YPd2Al in Fm-3m, No. 225 was studied in derived from ABINIT (r2SCAN) and from the RPA on formation and cohesion (on r2SCAN's orbitals), where its abs(ΔEf(RPA) − ΔEf(DFT)) equals 0.02 eV atom⁻¹.